Ga2AlBSb4 in P3m1; r²SCAN+SOC; N(E) within ~0.2 eV of E$_{F}$: 0.029 states/eV per atom